Task: estimate the HSE06 result for the Si(In)-Zn(In) associate in cubic indium oxide (remark: the host may rearrange around Si_In–Zn_In(+2); the host may rearrange around Zn_In(+1)).
Answer: binding energy (positive if they attract) (Fermi level at the host's own trapped hole's level) 0.50 eV

Task: estimate the r2SCAN result for the B(C)-B(Si) associate in 4H-silicon carbide.
Answer: binding energy (positive if they attract) (B_C(0) + B_Si(-1) → B_C–B_Si(-1)) 0.56 eV and binding energy (positive if they attract) (B_C(-1) + B_Si(-1) → B_C–B_Si(-2)) -0.50 eV

Q: What does r2SCAN give for La on Zr's site next to Ti on Hf's site in HfZrO4 in Pc (an ordered alloy) (remark: the host may rearrange around La_Zr–Ti_Hf(+1))?
A: The binding energy (positive if they attract) (La_Zr(0) + Ti_Hf(+1) → La_Zr–Ti_Hf(+1)) is 0.39 eV.

Task: estimate the HSE06 result for a vacancy of Te next to interstitial H in zinc-blende CdTe in F-43m.
Answer: binding energy (positive if they attract) (Fermi level at the valence band's top) -0.55 eV, binding energy (positive if they attract) (Fermi level at mid-gap) 0.82 eV, binding energy (positive if they attract) (Fermi level at the conduction band's bottom) 1.30 eV and binding energy (positive if they attract) (between neutral defects) 1.57 eV

Task: estimate the HSE06 result for the Mg(Ga)-O(As) associate in zinc-blende gallium arsenide in #216.
Answer: binding energy (positive if they attract) (Mg_Ga(-1) + O_As(+1) → Mg_Ga–O_As(0)) 1.37 eV and binding energy (positive if they attract) (Mg_Ga(-1) + O_As(0) → Mg_Ga–O_As(-1)) 1.17 eV

Q: What does PBE0 give for the Hf(Ge)-V(Ge) associate in α-quartz germanium dioxide (remark: Hf_Ge–v_Ge(-2) can rearrange into a lower defect; v_Ge can rearrange into a lower defect)?
A: The binding energy (positive if they attract) (Hf_Ge(0) + v_Ge(-2) → Hf_Ge–v_Ge(-2)) is 1.56 eV.

Task: estimate the HSE06 result for Cl on O's site next to a vacancy of O in wurtzite ZnO in P63mc.
Answer: binding energy (positive if they attract) (Fermi level at the valence band's top) -0.78 eV, binding energy (positive if they attract) (Fermi level at mid-gap) -0.63 eV, binding energy (positive if they attract) (Fermi level at the conduction band's bottom) 0.10 eV and binding energy (positive if they attract) (between neutral defects) 0.10 eV

Q: What does HSE06 give for a vacancy of O next to a vacancy of O in Si2N2O in Cmc21?
A: The binding energy (positive if they attract) (Fermi level at mid-gap) is 0.13 eV, the binding energy (positive if they attract) (Fermi level at the conduction band's bottom) is -0.19 eV and the binding energy (positive if they attract) (between neutral defects) is 0.13 eV.

Task: estimate the r2SCAN result for the Ti(Si)-Hᵢ associate in β-silicon nitride in #176.
Answer: binding energy (positive if they attract) (Ti_Si(0) + H_i(+1) → Ti_Si–H_i(+1)) 0.08 eV, binding energy (positive if they attract) (Ti_Si(-1) + H_i(+1) → Ti_Si–H_i(0)) 0.90 eV, binding energy (positive if they attract) (Ti_Si(0) + H_i(-1) → Ti_Si–H_i(-1)) 0.96 eV and binding energy (positive if they attract) (Ti_Si(-1) + H_i(-1) → Ti_Si–H_i(-2)) -0.01 eV

Q: What does HSE06 give for the Hf(In)-Fᵢ associate in monoclinic IGZO in #10 (ordered alloy) (remark: the host may rearrange around Hf_In–F_i(+1); Hf_In–F_i can rearrange into a lower defect; F_i can rearrange into a lower defect)?
A: The binding energy (positive if they attract) (Hf_In(+1) + F_i(0) → Hf_In–F_i(+1)) is 0.19 eV.

Q: What does r2SCAN give for the Ga(Al)-V(N) associate in wurtzite aluminum nitride?
A: The binding energy (positive if they attract) (Ga_Al(0) + v_N(+3) → Ga_Al–v_N(+3)) is 0.42 eV, the binding energy (positive if they attract) (Ga_Al(0) + v_N(+2) → Ga_Al–v_N(+2)) is 0.41 eV, the binding energy (positive if they attract) (Ga_Al(0) + v_N(+1) → Ga_Al–v_N(+1)) is 0.53 eV, the binding energy (positive if they attract) (Ga_Al(0) + v_N(0) → Ga_Al–v_N(0)) is 0.72 eV, the binding energy (positive if they attract) (Ga_Al(0) + v_N(-1) → Ga_Al–v_N(-1)) is 1.04 eV and the binding energy (positive if they attract) (Ga_Al(0) + v_N(-2) → Ga_Al–v_N(-2)) is 1.16 eV.

Q: What does HSE06 give for the Mg(In)-P(In) associate in zinc-blende indium phosphide?
A: The binding energy (positive if they attract) (Mg_In(-1) + P_In(+2) → Mg_In–P_In(+1)) is 0.60 eV, the binding energy (positive if they attract) (Mg_In(-1) + P_In(+1) → Mg_In–P_In(0)) is 0.38 eV and the binding energy (positive if they attract) (Mg_In(-1) + P_In(0) → Mg_In–P_In(-1)) is 0.16 eV.

Q: What does r2SCAN give for the F(S)-Ta(Mo) associate in molybdenite (molybdenum disulfide) in #194?
A: The binding energy (positive if they attract) (F_S(+1) + Ta_Mo(-1) → F_S–Ta_Mo(0)) is 0.77 eV and the binding energy (positive if they attract) (F_S(0) + Ta_Mo(-1) → F_S–Ta_Mo(-1)) is 0.32 eV.

Task: estimate the HSE06 result for the N(O)-Cuᵢ associate in monoclinic hafnium oxide in #14.
Answer: binding energy (positive if they attract) (N_O(+2) + Cu_i(+2) → N_O–Cu_i(+4)) -0.67 eV, binding energy (positive if they attract) (N_O(0) + Cu_i(+2) → N_O–Cu_i(+2)) 0.65 eV, binding energy (positive if they attract) (N_O(-1) + Cu_i(+2) → N_O–Cu_i(+1)) 0.63 eV and binding energy (positive if they attract) (N_O(-1) + Cu_i(+1) → N_O–Cu_i(0)) 0.83 eV

Q: What does HSE06 give for Zr on Si's site next to interstitial Na in α-quartz SiO2 in P3221?
A: The binding energy (positive if they attract) (Zr_Si(0) + Na_i(+1) → Zr_Si–Na_i(+1)) is 0.16 eV.

Task: estimate the PBE0 result for the La(Ca)-O(F) associate in alpha-calcium fluoride (remark: the host may rearrange around La_Ca–O_F(+2); the host may rearrange around O_F(+1)).
Answer: binding energy (positive if they attract) (La_Ca(+1) + O_F(+1) → La_Ca–O_F(+2)) -0.51 eV